* Sr2Pd5Si3 (space group Ibam): DFT (r2SCAN) average volume per atom 19.0 Å³/atom